SnY2 (Pnma, orthorhombic)
functional: DFT (r2SCAN)
first-neighbor distance r(Y–Sn): 3.15 Å

Cl8CrCs5 (Cmmm, orthorhombic)
functional: r2SCAN+U+rVV10
first-neighbor distance r(Cr–Cl): 2.38 Å
first-neighbor distance r(Cs–Cl): 3.39 Å

Fe2ScSi2 (I4/mmm, tetragonal)
functional: DFT (r2SCAN)
nearest-neighbour Si–Si distance: 2.30 Å
first-neighbor distance r(Fe–Si): 2.36 Å
first-neighbor distance r(Sc–Si): 2.86 Å

Co2FeNPt (P4/mmm, tetragonal)
functional: DFT (r2SCAN)
first-neighbor distance r(Co–N): 1.88 Å
first-neighbor distance r(Fe–N): 1.95 Å
first-neighbor distance r(Fe–Pt): 2.66 Å

CoNiRh2 (I-4m2, tetragonal)
functional: DFT (r2SCAN)
first-neighbor distance r(Co–Rh): 2.59 Å
first-neighbor distance r(Ni–Rh): 2.59 Å

At4PbSn (P2/m, monoclinic)
functional: r2SCAN+rVV10
first-neighbor distance r(Sn–At): 3.27 Å
first-neighbor distance r(Pb–At): 3.31 Å

CuIrTiZn (I-4m2, tetragonal)
functional: DFT (r2SCAN)
first-neighbor distance r(Ir–Zn): 2.66 Å
first-neighbor distance r(Ti–Cu): 2.66 Å
first-neighbor distance r(Ti–Ir): 2.66 Å

K2Sb2Te3Se (P1)
functional: r2SCAN+rVV10
first-neighbor distance r(Sb–Se): 2.57 Å
first-neighbor distance r(Sb–Te): 2.81 Å
first-neighbor distance r(K–Se): 3.35 Å
first-neighbor distance r(K–Te): 3.36 Å

Br6CsPuRb (P-31c, trigonal)
functional: r2SCAN+rVV10
first-neighbor distance r(Pu–Br): 2.76 Å
first-neighbor distance r(Rb–Br): 3.44 Å
first-neighbor distance r(Cs–Br): 3.55 Å

Nb2NiSe6 (C2/m, monoclinic)
functional: r2SCAN+rVV10
first-neighbor distance r(Ni–Se): 2.31 Å
first-neighbor distance r(Nb–Se): 2.59 Å

AuCa2Pt (P21/m, monoclinic)
functional: DFT (r2SCAN)
first-neighbor distance r(Pt–Au): 2.81 Å
first-neighbor distance r(Ca–Pt): 3.02 Å

InSeTe2 (P21/m, monoclinic)
functional: r2SCAN+rVV10
first-neighbor distance r(In–Se): 2.66 Å
first-neighbor distance r(In–Te): 2.86 Å
nearest-neighbour Te–Te distance: 3.08 Å

tin (P63/mmc, hexagonal)
functional: DFT (r2SCAN)
nearest-neighbour Sn–Sn distance: 3.37 Å

Hf3NZn3 (Fd-3m, cubic)
functional: DFT (r2SCAN)
first-neighbor distance r(Hf–N): 2.24 Å
nearest-neighbour Zn–Zn distance: 2.57 Å

BiTi6Zn (Pm-3, cubic)
functional: DFT (r2SCAN)
nearest-neighbour Ti–Ti distance: 2.49 Å
first-neighbor distance r(Ti–Zn): 2.88 Å
first-neighbor distance r(Ti–Bi): 2.93 Å

Au2Ca6NS (P21/c, monoclinic)
functional: r2SCAN+rVV10
first-neighbor distance r(Ca–N): 2.40 Å
first-neighbor distance r(Ca–S): 2.74 Å
first-neighbor distance r(Ca–Au): 3.02 Å